DFT results

| Crystal | Space group | System | Functional | Result |
|---|---|---|---|---|
| Sc₄SnGeS₂ | P2/m, no. 10 | 1/1 SL | PBEsol | density of states within about 0.4 eV of the Fermi level 0.603 states/eV per atom |
| Ba₇Ga₄Sb₉(100) surface | Pmmn, no. 59 | outermost layer Ga, subsurface Ba₃Ga₂Sb₅ | r2SCAN+rVV10 | work function 3.93 eV |